DFT results

[r²SCAN+rVV10] Ga4MnZnSe8 (space group C2): conventional cell volume (Z = 2) = 676.2 Å³
[r²SCAN+SOC] RbSr2TlI6 (space group R3): conventional cell volume (hexagonal axes, Z = 3) = 1478 Å³